Simulation summary

compound & space group & case & theory & energy relative to the unstrained cell [meV/atom] & shear stress [GPa] \\
\hline
wurtzite GaN & P6$_3$mc & shear strain of +1.5% between the [0001] and [1$\bar{1}$00] directions & PET-OMat-S (machine-learned potential) & 0.852 & 1.533 \\